Simulation summary

Calculations on tetragonal PuPb<sub>2</sub> (space group I4<sub>1</sub>/amd, no. 141) with r²SCAN yield a unit cell volume of 694.3 Å³ and a number of atoms in the cell of 24.
With LAK, we obtain for Mg2PbSiAs4 (space group I-4) a cell volume V of 433.5 Å³ and a number of atoms in the cell of 16.
With r²SCAN, we obtain for wadeite-type K<sub>2</sub>Si<sub>4</sub>O<sub>9</sub> a unit cell volume (30 atoms) of 361.2 Å³.
Calculations on Fe3GaO6 (space group R3) with GGA-PBE yield a cell volume V (hexagonal axes) of 304.9 Å³ and a number of formula units Z of 3.